Ga4SbAs3 (P-43m) by r2SCAN+rVV10 → unit cell volume 191.8 Å³, number of atoms in the cell 8, volume per atom 23.98 Å³
LiMn2Pd3 (No. 10) by r²SCAN → conventional cell volume (Z = 2) 172.8 Å³
SmDyCF2 (P3m1) by r²SCAN → unit-cell volume (Z = 1) 76.25 Å³, volume per atom 15.25 Å³
Sc6Pd5Au (No. 65) by r²SCAN → conventional cell volume 435.4 Å³, number of formula units Z 2
ordered Hf0.5Ti0.5O2 (No. 11) by PBE → volume of the conventional unit cell 142.4 Å³, number of atoms in the cell 12
PdPtSi2 (No. 31) by PBEsol → unit cell volume (Z = 2) 117.8 Å³, volume per atom 14.72 Å³
BaHgO2 (No. 166) by PET-OMAD-S (machine-learned potential) → conventional cell volume (hexagonal axes) 281.7 Å³, number of atoms in the cell 12, volume per atom 23.48 Å³
CeB2C2 (No. 127) by r²SCAN → unit cell volume 110.9 Å³, number of formula units Z 2, volume per atom 11.09 Å³
ordered In0.75Ga0.25Sb (No. 215) by PET-MAD-S 1.6 (machine-learned potential) → unit-cell volume (8 atoms) 267.3 Å³
SrAg2SiS4 (No. 23) by r2SCAN0 → volume of the unit cell (Z = 2) 350.9 Å³, volume per atom 21.93 Å³
ferroelectric LiNbO3 (No. 161) by PBE → cell volume (hexagonal axes, 30 atoms) 326.1 Å³
HfSb2 (No. 129) by HSE06 → unit cell volume (Z = 2) 144.0 Å³, volume per atom 24.00 Å³
BaZn3Si (No. 107) by PBEsol (remark: doubtful: two programs disagree under PBEsol) → volume of the unit cell 202.7 Å³, number of atoms in the cell 10
hcp In (No. 194) by r²SCAN → unit cell volume (2 atoms) 53.08 Å³
TiZrCN (R3m) by PBEsol → unit cell volume (hexagonal axes, Z = 3) 131.4 Å³, volume per atom 10.95 Å³
V5Zn (Cmmm) by SOGGA11 → unit cell volume (Z = 2) 172.7 Å³
2H-WSe2 by r2SCAN+D4 → cell volume V 124.9 Å³, number of atoms in the cell 6
FePtO3(OH) (P21) by r2SCAN+U → unit cell volume (14 atoms) 131.3 Å³
Y2B (R-3m) by LDA → conventional cell volume (hexagonal axes) 208.6 Å³, number of formula units Z 3
Ba12Pt2Ag5 (No. 12) by r²SCAN → unit cell volume 1725 Å³, number of atoms in the cell 38
W3MoTe8 (No. 6) by PBE+D3(BJ) → conventional cell volume 292.9 Å³, number of formula units Z 1
Ni2AgCuAl2 (No. 38) by PBEsol → cell volume 178.4 Å³, number of atoms in the cell 12
Ti (Fm-3m) by r2SCAN+rVV10 → volume of the conventional unit cell 68.89 Å³, number of atoms in the cell 4
Na4TlI5 (Immm) by vdW-DF3-opt1 → volume of the conventional unit cell (Z = 2) 691.5 Å³, volume per atom 34.57 Å³